Compound & Space group & Theory & Result & measured \\
\hline
ErK$_2$Se$_4$Tb & P2/m & r2SCAN+rVV10 & conduction-band effective mass along b 0.46 mₑ; effective electron mass at 3° to the a direction 0.48 mₑ; electron mass 3° off the ab-plane normal 0.73 mₑ & - \\
MgMnO$_2$ & P2$_1$/m & r2SCAN+U & electron mass in a direction 15° away from the perpendicular to the b–c plane 0.36 mₑ; effective mass of electrons in the plane perpendicular to that direction 0.35 mₑ & - \\
K2MnF4 & I4/mmm & r2SCAN+U & electron mass m* in the basal (ab) plane 0.54 mₑ; effective mass of electrons along the crystallographic c axis 0.59 mₑ & - \\
KSb$_2$Se$_4$ & P$\bar{1}$ & r2SCAN+rVV10 & effective electron mass at 18° to the a direction 0.30 mₑ; electron effective mass m$_e$* (25° off the b-axis) 1.2 mₑ; electron m* at 13° relative to [1$\bar{1}$1] 1.9 mₑ & - \\
O$_6$PuSbTl & Cm & r2SCAN meta-GGA & electron effective mass at 8° from the c axis 5.4 mₑ; conduction-band effective mass along b 23 mₑ; electron mass in a direction 8° away from the perpendicular to the b–c plane 26 mₑ & - \\
Ba$_2$NpO$_6$Y & C2/m & r2SCAN meta-GGA & electron effective mass at 14° from the c axis 12 mₑ; electron mass in a direction 14° away from the perpendicular to the b–c plane 15 mₑ; conduction-band effective mass along b 26 mₑ & - \\
BaRbSb & P6$_3$/mmc & r2SCAN+rVV10 & electron mass m* in the basal (ab) plane 0.41 mₑ; effective mass of electrons along the crystallographic c axis 0.22 mₑ & - \\
zinc diarsenide & I4$_1$22 & r2SCAN meta-GGA & electron mass m* in the basal (ab) plane 0.34 mₑ; effective mass of electrons along the crystallographic c axis 0.11 mₑ & ZnAs2 (monoclinic, P21/c): electron mass = 0.35 m_e \\
BiRb$_2$SbSn$_2$ & P3m1 & r2SCAN+rVV10 & electron mass m* in the basal (ab) plane 0.11 mₑ; effective mass of electrons along the crystallographic c axis 0.12 mₑ & - \\
MnO$_6$PoRa & P312 & r2SCAN meta-GGA & electron mass m* in the basal (ab) plane 0.82 mₑ; effective mass of electrons along the crystallographic c axis 1.6 mₑ & - \\
Ga$_2$I$_8$Mg & C2/m & r2SCAN+rVV10 & m$_e$* along a 0.38 mₑ; conduction-band effective mass along b 0.51 mₑ; effective mass of electrons along the crystallographic c axis 2.2 mₑ & - \\
Ce$_2$CuKS$_5$ & I4/mcm & r2SCAN meta-GGA & electron mass m* in the basal (ab) plane 12 mₑ & - \\
Cl$_2$IIn & P$\bar{1}$ & r2SCAN+rVV10 & electron mass in a direction 11° away from the perpendicular to the b–c plane 0.85 mₑ; electron effective mass at 10° from the c axis 2.7 mₑ; electron effective mass m* along a direction tilted 14° from the reciprocal axis b* 8.1 mₑ & - \\
I$_2$LaO$_2$U & P4mm & r2SCAN+rVV10 & electron mass m* in the basal (ab) plane 0.73 mₑ; effective mass of electrons along the crystallographic c axis 23 mₑ & - \\
AmCl$_6$K$_2$ & P2$_1$/c & r2SCAN+rVV10 & effective electron mass at 7° to the a direction 5.2 mₑ; electron mass 7° off the ab-plane normal 10 mₑ; conduction-band effective mass along b 12 mₑ & - \\
Cl$_8$H$_2$KTa & P$\bar{1}$ & r2SCAN+rVV10 & electron m* at 18° relative to [1$\bar{1}$$\bar{1}$] 3.9 mₑ; electron m* at 11° relative to [111] 5.5 mₑ; electron m* at 10° relative to [01$\bar{1}$] 6.9 mₑ & - \\
Co$_2$F$_6$Rb & C2/m & r2SCAN+U & conduction-band effective mass along b 3.5 mₑ & - \\
Pb$_2$S$_6$TbU & R3 & r2SCAN+rVV10 & electron mass m* in the basal (ab) plane 4.7 mₑ; effective mass of electrons along the crystallographic c axis 16 mₑ & - \\
CsPdS$_3$U & Cmcm & r2SCAN+rVV10 & m$_e$* along a 2.6 mₑ; effective mass of electrons along the crystallographic c axis 27 mₑ; conduction-band effective mass along b 41 mₑ & - \\
Bi$_2$LiMnO$_6$ & R3 & r2SCAN+U & electron mass m* in the basal (ab) plane 5.1 mₑ; effective mass of electrons along the crystallographic c axis 47 mₑ & - \\
holmium niobate & C2/c & r2SCAN meta-GGA & electron effective mass at 8° from the c axis 1.2 mₑ; electron mass in a direction 8° away from the perpendicular to the b–c plane 2.0 mₑ; conduction-band effective mass along b 5.1 mₑ & - \\
BaScIrO6 & P312 & r2SCAN meta-GGA & electron mass m* in the basal (ab) plane 20 mₑ; effective mass of electrons along the crystallographic c axis 12 mₑ & - \\
Ba12Cl5F19 & P-62m & r2SCAN meta-GGA & electron mass m* in the basal (ab) plane 0.84 mₑ; effective mass of electrons along the crystallographic c axis 0.51 mₑ & - \\
LiNb3O8 & C2/c & r2SCAN meta-GGA & electron mass in a direction 9° away from the perpendicular to the b–c plane 1.0 mₑ; conduction-band effective mass along b 2.2 mₑ; electron effective mass at 9° from the c axis 2.4 mₑ & - \\
AgAl5Te8 & C2 & r2SCAN+rVV10 & effective mass of electrons along the crystallographic c axis 0.15 mₑ; conduction-band effective mass along b 0.39 mₑ; m$_e$* along a 0.40 mₑ & - \\
H$_2$I$_3$Rb$_3$ & P$\bar{1}$ & r2SCAN+rVV10 & electron m* at 24° relative to [1$\bar{1}$0] 0.37 mₑ; electron m* at 20° relative to [110] 0.50 mₑ; electron m* at 11° relative to [011] 0.79 mₑ & - \\
Bi$_2$MoO$_{10}$Te$_2$ & C2/c & r2SCAN+rVV10 & conduction-band effective mass along b 1.0 mₑ; electron mass 2° off the ab-plane normal 1.7 mₑ; effective electron mass at 2° to the a direction 9.6 mₑ & - \\
KAlMo2O8 & P-3m1 & r2SCAN meta-GGA & electron mass m* in the basal (ab) plane 5.4 mₑ; effective mass of electrons along the crystallographic c axis 10 mₑ & - \\
As1 Cu1 Ga2 S2 & No. 119 & r2SCAN meta-GGA & electron mass m* in the basal (ab) plane 0.12 mₑ; effective mass of electrons along the crystallographic c axis 0.16 mₑ & - \\
Ag$_2$O$_7$Ru$_2$ & C2/m & r2SCAN meta-GGA & electron m* at 6° relative to [10$\bar{1}$] 4.0 mₑ; electron m* at 13° relative to [101] 5.1 mₑ; conduction-band effective mass along b 11 mₑ & - \\
CaMg(TeO3)2 & C2/c & r2SCAN meta-GGA & effective electron mass at 9° to the a direction 1.1 mₑ; conduction-band effective mass along b 1.6 mₑ; electron mass 9° off the ab-plane normal 19 mₑ & - \\
(CH$_6$N$_3$)(BF$_4$) & R3m & r2SCAN+rVV10 & electron mass m* in the basal (ab) plane 1.9 mₑ; effective mass of electrons along the crystallographic c axis 9.9 mₑ & - \\